Calculated properties

We ran VASP (PBEsol) on TaW (B2) at W richness 0.4 and found that its average surface energy is 2.82 J/m², its spread of the work function Φ is 323 meV and its avg. surface stress is 1.93 N/m.